Simulation summary

| Compound | Space group | Theory | Result |
|---|---|---|---|
| Pt₂SeBr₂ | No. 119 | r2SCAN meta-GGA | total magnetic moment per atom 0.00 Bohr magnetons per atom |
| beryllium tungstate | No. 216 | HSE06@PBE | calculated minimum direct band gap 6.776 eV |